Q: What does r²SCAN give for silver indium sulfide (R-3m, No. 166)?
A: The sum of the elastic compliance constants s11 and s12 at 0 K is 7.71 1/TPa, the elastic compliance S13 at 0 K is -3.87 1/TPa and the elastic compliance S33 at 0 K is 13.6 1/TPa.